Simulation summary

YScN2 (R3m) by DFT-PBEsol → direction-averaged n(0) 2.612, birefringence (n_e − n_o) -0.023
CuBa2O2I (R-3m) by DFT-PBEsol → direction-averaged n(0) 2.052, birefringence (n_e − n_o) -0.042
Al3PAs2 (P3m1) by DFT-PBEsol → direction-averaged n(0) 3.018, birefringence (n_e − n_o) -0.002
PtZrGe (F-43m) by DFT-PBEsol → direction-averaged n(0) 4.153, birefringence (n_e − n_o) 0.000
Ca2PCl (R-3m) by DFT-PBEsol → direction-averaged n(0) 2.397
AlScAs2 (P3m1) by DFT-PBEsol → direction-averaged n(0) 3.148
ScAlGaN3 (P3m1) by DFT-PBEsol → direction-averaged n(0) 2.831
Sr2PBr (R-3m) by DFT-PBEsol → direction-averaged n(0) 2.387
Ga4P3As (P-4m2) by DFT-PBEsol → direction-averaged n(0) 3.366